First-principles data

hybrid DFT (HSE06) run on rhombohedral Mo3WO6 (R3) finished: conventional cell volume (hexagonal axes) = 308.9 Å³, number of formula units Z = 3
r²SCAN+rVV10 run on TiCoSn (P63/mmc) finished: cell volume V = 91.31 Å³, number of atoms in the cell = 6
DFT (PBEsol) run on tetragonal AlYSn2 (I4/mmm) finished: unit-cell volume (8 atoms) = 183.2 Å³
DFT (r2SCAN) run on triclinic Sr2CaLa2Zr3O12 (P1) finished: cell volume V = 284.6 Å³, number of formula units Z = 1
DFT (PBEsol) run on zinc-blende SiGe finished: unit cell volume = 170.1 Å³, number of formula units Z = 4
DFT (PBEsol) run on columbite CaNb2O6 finished: volume of the unit cell (36 atoms) = 447.1 Å³
DFT (r2SCAN) run on hcp Mg (P63/mmc) finished: unit cell volume (2 atoms) = 44.83 Å³
DFT (r2SCAN) run on tetragonal Au3Zn (I4/mmm) finished: unit-cell volume = 266.2 Å³, number of formula units Z = 4, volume per atom = 16.64 Å³
r²SCAN+rVV10 run on AlGeBi (Pm) finished: volume of the unit cell (Z = 26) = 1964 Å³
DFT (PBE) run on rhombohedral SnGe3 (R3m) finished: unit-cell volume (hexagonal axes) = 323.4 Å³, number of formula units Z = 3, volume per atom = 26.95 Å³
r²SCAN+rVV10 run on tetragonal LaRhP (I41md) finished: unit-cell volume = 244.1 Å³, number of atoms in the cell = 12
DFT (r2SCAN) run on trigonal Sc2O2Se (P-3m1) finished: unit-cell volume = 71.60 Å³, number of formula units Z = 1
DFT (r2SCAN) run on Co3Si (P63/mmc) finished: conventional cell volume (Z = 2) = 84.72 Å³
DFT (r2SCAN) run on cubic Cs2LiLaI6 (Fm-3m) finished: unit cell volume (Z = 4) = 1829 Å³, volume per atom = 45.72 Å³
hybrid DFT (HSE06) run on tetragonal Sn2PbC (I-42d) finished: unit cell volume (Z = 4) = 393.1 Å³, volume per atom = 24.57 Å³
DFT (r2SCAN) run on Hg4S3Se (P3m1) finished: unit cell volume (8 atoms) = 215.3 Å³
DFT (r2SCAN) run on rutile-type ZrO2 finished: volume of the unit cell = 77.31 Å³, number of formula units Z = 2
DFT (PBEsol) run on rhombohedral Mn4GaSi3 (R3) finished: conventional cell volume (hexagonal axes, Z = 3) = 281.2 Å³, volume per atom = 11.72 Å³
PET-OMat-S (machine-learned potential) run on tetragonal YOs2Al2B (P4/mmm) finished: volume of the unit cell (6 atoms) = 96.90 Å³
DFT (PBE) run on orthorhombic PbMgSSe (Pmm2) finished: unit-cell volume (4 atoms) = 106.2 Å³, volume per atom = 26.55 Å³
MACE-MPA-0 (machine-learned potential) run on tetragonal La2PtO4 (I4/mmm) finished: unit cell volume (Z = 2) = 213.8 Å³, volume per atom = 15.27 Å³
DFT (r2SCAN) run on monoclinic Sc6Zn6In2Sn (C2/m) finished: volume of the conventional unit cell (Z = 2) = 577.4 Å³
r²SCAN+rVV10 run on monoclinic Ti3RhIr8 (P2/m) finished: cell volume = 169.4 Å³, number of formula units Z = 1, volume per atom = 14.12 Å³
DFT (PBEsol) run on trigonal ordered Mg0.25Hg0.75S (P3m1) finished: volume of the conventional unit cell = 198.2 Å³, number of atoms in the cell = 8
PET-OMat-S (machine-learned potential) run on tetragonal ScSbSe (P4/nmm) finished: unit cell volume (Z = 2) = 145.9 Å³, volume per atom = 24.32 Å³
hybrid DFT (HSE06) run on trigonal LaYSiN2O2 (P3m1) finished: cell volume V = 115.8 Å³, number of atoms in the cell = 7, volume per atom = 16.54 Å³
DFT (r2SCAN) run on triclinic AlVO4 (P-1) finished: unit cell volume (Z = 6) = 424.1 Å³
r²SCAN+U run on cubic SrAmHfTiO6 (F-43m) finished: unit cell volume (Z = 4) = 517.2 Å³
DFT (r2SCAN) run on huntite (CaMg3(CO3)4) finished: unit cell volume (hexagonal axes) = 608.4 Å³, number of atoms in the cell = 60
PET-OMat-S (machine-learned potential) run on FeRu (R-3m) (remark: not the ground state) finished: unit cell volume (hexagonal axes, Z = 3) = 77.31 Å³
DFT (r2SCAN) run on monoclinic Lu3CuO5 (P21/m) finished: volume of the unit cell (36 atoms) = 513.7 Å³
DFT (LDA) run on rhombohedral KScC2O6 (R-3) finished: unit-cell volume (hexagonal axes) = 360.9 Å³, number of formula units Z = 3